Computed values

Ba3P4(010) on top of AlInN2(100) [wurtzite (11-20)] by r2SCAN+rVV10 => work per unit area to separate the interface into two free surfaces 0.960 J/m^2, minimum interfacial distance 2.56 Å, interface dipole potential -0.938 eV
NaBr(100) on top of ZnSb(010) by r2SCAN+rVV10 => work per unit area to separate the interface into two free surfaces 0.217 J/m^2, minimum interfacial distance 2.67 Å, interface dipole potential -0.754 eV